r2SCAN meta-GGA gives La2SnO5 in No. 62 an average sound velocity vm of 3.29 km s⁻¹, a highest acoustic velocity v_max over all propagation directions of 6.09 km s⁻¹, a min. single-crystal sound speed (all directions) of 2.60 km s⁻¹, a longitudinal acoustic impedance of the polycrystalline aggregate of 34.2 MRayl and an amorphous limit of the lattice thermal conductivity at 300 K from the Cahill model of 0.88 W/(m·K).

r2SCAN meta-GGA gives Lu4Hf3O12 in No. 2 an average sound velocity vm of 3.29 km s⁻¹, a highest acoustic velocity v_max over all propagation directions of 5.87 km s⁻¹, a min. single-crystal sound speed (all directions) of 2.41 km s⁻¹, a longitudinal acoustic impedance of the polycrystalline aggregate of 54.2 MRayl and an amorphous limit of the lattice thermal conductivity at 300 K from the Cahill model of 1.02 W/(m·K).